r2SCAN gives NdOs2Si2 (I4/mmm) (remark: 4f levels left out) an energy above hull (E_hull) of 0.0 meV/atom, an electronic density of states at the Fermi level N(EF) of 0.47 per eV per atom, an unrenormalised electronic heat capacity coefficient of 5.55 mJ/(mol K²), a D_calc of 11.09 g cm⁻³ and a formation energy with SOC of -0.760 eV per atom.
r2SCAN gives platinum phosphide (Pt2P) (Cmc21) an energy above hull (E_hull) of 131 meV/atom, an atomisation energy per atom of 5.27 eV per atom, an electronic density of states at the Fermi level N(EF) of 0.25 per eV per atom, an unrenormalised electronic heat capacity coefficient of 1.74 mJ/(mol K²), a D_calc of 15.16 g cm⁻³ and a formation energy with SOC of -0.321 eV per atom.
r2SCAN predicts that hafnium rhodium germanide (HfRhGe) (P-62m) has an energy above hull (E_hull) of 9 meV/atom, an atomisation energy per atom of 6.15 eV per atom, an electronic density of states at the Fermi level N(EF) of 0.56 per eV per atom, an unrenormalised electronic heat capacity coefficient of 3.99 mJ/(mol K²), a D_calc of 12.02 g cm⁻³ and a formation energy with SOC of -0.925 eV per atom.
r2SCAN predicts that Pd4Cu3Al2 (P-3m1) has an energy above hull (E_hull) of 30 meV/atom, an atomisation energy per atom of 4.46 eV per atom, an electronic density of states at the Fermi level N(EF) of 0.19 per eV per atom, an unrenormalised electronic heat capacity coefficient of 3.96 mJ/(mol K²) and a D_calc of 9.25 g cm⁻³.
r2SCAN predicts that TaWIr2 (Pmmm) has an energy above hull (E_hull) of 73 meV/atom, an atomisation energy per atom of 8.01 eV per atom, an electronic density of states at the Fermi level N(EF) of 0.60 per eV per atom, an unrenormalised electronic heat capacity coefficient of 5.68 mJ/(mol K²), a D_calc of 20.28 g cm⁻³ and a formation energy with SOC of -0.466 eV per atom.
r2SCAN gives intermetallic MgCu4Zn (F-43m) an energy above hull (E_hull) of 50 meV/atom, an atomisation energy per atom of 3.19 eV per atom, an electronic density of states at the Fermi level N(EF) of 0.37 per eV per atom, an unrenormalised electronic heat capacity coefficient of 5.22 mJ/(mol K²) and a D_calc of 7.12 g cm⁻³.
r2SCAN predicts that lanthanum zinc aluminum silicide (LaZn2AlSi) (Imm2) has an energy above hull (E_hull) of 3 meV/atom, an atomisation energy per atom of 3.53 eV per atom, an electronic density of states at the Fermi level N(EF) of 0.24 per eV per atom, an unrenormalised electronic heat capacity coefficient of 2.85 mJ/(mol K²) and a D_calc of 5.66 g cm⁻³.
r2SCAN predicts that vanadium ruthenium silicide (VRu6Si5) (Cmmm) has an energy above hull (E_hull) of 22 meV/atom, an atomisation energy per atom of 6.11 eV per atom, an electronic density of states at the Fermi level N(EF) of 0.11 per eV per atom, an unrenormalised electronic heat capacity coefficient of 3.1 mJ/(mol K²) and a D_calc of 8.82 g cm⁻³.
r2SCAN gives intermetallic YSc2Ni9 (R-3m) an energy above hull (E_hull) of 0.0 meV/atom, an atomisation energy per atom of 4.91 eV per atom, an electronic density of states at the Fermi level N(EF) of 0.82 per eV per atom, an unrenormalised electronic heat capacity coefficient of 23.3 mJ/(mol K²) and a D_calc of 7.38 g cm⁻³.
r2SCAN+rVV10 gives barium lanthanum telluride (BaLaTe2) (P63/mmc) an energy above hull (E_hull) of 50 meV/atom, an atomisation energy per atom of 4.79 eV per atom, an electronic density of states at the Fermi level N(EF) of 0.54 per eV per atom, an unrenormalised electronic heat capacity coefficient of 5.12 mJ/(mol K²), a D_calc of 5.85 g cm⁻³ and a formation energy with SOC of -1.922 eV per atom.
r2SCAN predicts that intermetallic TaVSn (Cmcm) has an energy above hull (E_hull) of 79 meV/atom, an atomisation energy per atom of 5.34 eV per atom, an electronic density of states at the Fermi level N(EF) of 0.58 per eV per atom, an unrenormalised electronic heat capacity coefficient of 4.08 mJ/(mol K²), a D_calc of 10.94 g cm⁻³ and a formation energy with SOC of -0.045 eV per atom.
r2SCAN+U predicts that cesium vanadium fluoride (CsV3F9) (P6/mmm) has an energy above hull (E_hull) of 0.0 meV/atom, an electronic density of states at the Fermi level N(EF) of 0.28 per eV per atom, an unrenormalised electronic heat capacity coefficient of 8.6 mJ/(mol K²) and a D_calc of 3.93 g cm⁻³.
r2SCAN+rVV10 predicts that OS2SnY (P4/nmm) has an energy above hull (E_hull) of 73 meV/atom, an atomisation energy per atom of 5.33 eV per atom, an electronic density of states at the Fermi level N(EF) of 0.13 per eV per atom, an unrenormalised electronic heat capacity coefficient of 1.55 mJ/(mol K²), a D_calc of 4.78 g cm⁻³ and a formation energy with SOC of -1.969 eV per atom.
r2SCAN gives intermetallic CaZn2Ga3 (Immm) an energy above hull (E_hull) of 128 meV/atom, an atomisation energy per atom of 2.50 eV per atom, an electronic density of states at the Fermi level N(EF) of 0.34 per eV per atom, an unrenormalised electronic heat capacity coefficient of 4.80 mJ/(mol K²) and a D_calc of 5.64 g cm⁻³.
r2SCAN gives BaCu6P4 (I4/mmm) an energy above hull (E_hull) of 42 meV/atom, an atomisation energy per atom of 3.90 eV per atom, an electronic density of states at the Fermi level N(EF) of 0.43 per eV per atom, an unrenormalised electronic heat capacity coefficient of 11.2 mJ/(mol K²) and a D_calc of 6.00 g cm⁻³.
r2SCAN gives Ag4Au4Ge (I4/mmm) an energy above hull (E_hull) of 87 meV/atom, an atomisation energy per atom of 3.21 eV per atom, an electronic density of states at the Fermi level N(EF) of 0.26 per eV per atom, an unrenormalised electronic heat capacity coefficient of 5.58 mJ/(mol K²), a D_calc of 13.68 g cm⁻³ and a formation energy with SOC of 0.020 eV per atom.
r2SCAN predicts that intermetallic LaScNi2Ga2 (P-3m1) has an energy above hull (E_hull) of 32 meV/atom, an atomisation energy per atom of 4.45 eV per atom, an electronic density of states at the Fermi level N(EF) of 0.83 per eV per atom, an unrenormalised electronic heat capacity coefficient of 11.76 mJ/(mol K²) and a D_calc of 6.64 g cm⁻³.
r2SCAN predicts that intermetallic NiPd9Sn2 (P4/mmm) has an energy above hull (E_hull) of 49 meV/atom, an atomisation energy per atom of 4.31 eV per atom, an electronic density of states at the Fermi level N(EF) of 0.66 per eV per atom, an unrenormalised electronic heat capacity coefficient of 18.7 mJ/(mol K²), a D_calc of 11.25 g cm⁻³ and a formation energy with SOC of -0.296 eV per atom.
r2SCAN+rVV10 predicts that DyPo (Fm-3m) (remark: 4f levels left out) has an energy above hull (E_hull) of 74 meV/atom, an electronic density of states at the Fermi level N(EF) of 0.63 per eV per atom, an unrenormalised electronic heat capacity coefficient of 2.98 mJ/(mol K²), a D_calc of 10.02 g cm⁻³ and a formation energy with SOC of -1.007 eV per atom.
r2SCAN gives As4HfNi2Pt2Zr2 (Pm) an energy above hull (E_hull) of 90 meV/atom, an atomisation energy per atom of 5.41 eV per atom, an electronic density of states at the Fermi level N(EF) of 0.26 per eV per atom, an unrenormalised electronic heat capacity coefficient of 6.8 mJ/(mol K²), a D_calc of 10.28 g cm⁻³ and a formation energy with SOC of -0.866 eV per atom.
r2SCAN gives nickel aluminum silicide (Ni15Al4Si) (P4/mmm) an energy above hull (E_hull) of 1 meV/atom, an atomisation energy per atom of 4.87 eV per atom, an electronic density of states at the Fermi level N(EF) of 0.58 per eV per atom, an unrenormalised electronic heat capacity coefficient of 27.4 mJ/(mol K²) and a D_calc of 7.78 g cm⁻³.
r2SCAN predicts that intermetallic Y2RuRh (P4/mmm) has an energy above hull (E_hull) of 6 meV/atom, an atomisation energy per atom of 5.60 eV per atom, an electronic density of states at the Fermi level N(EF) of 0.44 per eV per atom, an unrenormalised electronic heat capacity coefficient of 4.12 mJ/(mol K²) and a D_calc of 8.05 g cm⁻³.
r2SCAN+rVV10 predicts that strontium copper antimonide (SrCuSb2) (P4/nmm) has an energy above hull (E_hull) of 26 meV/atom, an atomisation energy per atom of 3.52 eV per atom, an electronic density of states at the Fermi level N(EF) of 0.45 per eV per atom, an unrenormalised electronic heat capacity coefficient of 4.24 mJ/(mol K²), a D_calc of 6.33 g cm⁻³ and a formation energy with SOC of -0.602 eV per atom.
r2SCAN predicts that YScMg6 (P4/mmm) has an energy above hull (E_hull) of 17 meV/atom, an atomisation energy per atom of 2.35 eV per atom, an electronic density of states at the Fermi level N(EF) of 0.82 per eV per atom, an unrenormalised electronic heat capacity coefficient of 15.52 mJ/(mol K²) and a D_calc of 2.41 g cm⁻³.
r2SCAN predicts that Ni4Cu3Ge (Pmma) has an energy above hull (E_hull) of 54 meV/atom, an atomisation energy per atom of 4.34 eV per atom, an electronic density of states at the Fermi level N(EF) of 0.47 per eV per atom, an unrenormalised electronic heat capacity coefficient of 8.88 mJ/(mol K²) and a D_calc of 9.31 g cm⁻³.
r2SCAN predicts that intermetallic Cu5Sn4 (P21/c) has an energy above hull (E_hull) of 23 meV/atom, an atomisation energy per atom of 3.59 eV per atom, an electronic density of states at the Fermi level N(EF) of 0.32 per eV per atom, an unrenormalised electronic heat capacity coefficient of 6.75 mJ/(mol K²), a D_calc of 8.38 g cm⁻³ and a formation energy with SOC of 0.026 eV per atom.
r2SCAN predicts that AsSSm (Pnma) has an energy above hull (E_hull) of 0.0 meV/atom, an electronic density of states at the Fermi level N(EF) of 0.006 per eV per atom, an unrenormalised electronic heat capacity coefficient of 0.042 mJ/(mol K²) and a D_calc of 6.50 g cm⁻³.
r2SCAN predicts that intermetallic Sr3Ca (C2/m) has an energy above hull (E_hull) of 21 meV/atom, an atomisation energy per atom of 1.85 eV per atom, an electronic density of states at the Fermi level N(EF) of 1.10 per eV per atom, an unrenormalised electronic heat capacity coefficient of 10.36 mJ/(mol K²) and a D_calc of 2.36 g cm⁻³.
r2SCAN gives uranium copper antimonide (UCuSb2) (P21/m) an energy above hull (E_hull) of 3 meV/atom, an atomisation energy per atom of 4.08 eV per atom, an electronic density of states at the Fermi level N(EF) of 0.42 per eV per atom, an unrenormalised electronic heat capacity coefficient of 3.92 mJ/(mol K²), a D_calc of 9.68 g cm⁻³ and a formation energy with SOC of -0.450 eV per atom.
r2SCAN predicts that intermetallic HfAu8Zn2 (C2/m) has an energy above hull (E_hull) of 29 meV/atom, an atomisation energy per atom of 3.60 eV per atom, an electronic density of states at the Fermi level N(EF) of 0.28 per eV per atom, an unrenormalised electronic heat capacity coefficient of 7.2 mJ/(mol K²), a D_calc of 16.65 g cm⁻³ and a formation energy with SOC of -0.280 eV per atom.
r2SCAN gives Sr3Cu2P4 (C2/m) an energy above hull (E_hull) of 44 meV/atom, an atomisation energy per atom of 3.88 eV per atom, an electronic density of states at the Fermi level N(EF) of 0.12 per eV per atom, an unrenormalised electronic heat capacity coefficient of 2.61 mJ/(mol K²) and a D_calc of 4.39 g cm⁻³.
r2SCAN gives intermetallic Ca3AuGa2 (Cmmm) an energy above hull (E_hull) of 51 meV/atom, an atomisation energy per atom of 3.15 eV per atom, an electronic density of states at the Fermi level N(EF) of 0.49 per eV per atom, an unrenormalised electronic heat capacity coefficient of 6.90 mJ/(mol K²), a D_calc of 5.26 g cm⁻³ and a formation energy with SOC of -0.591 eV per atom.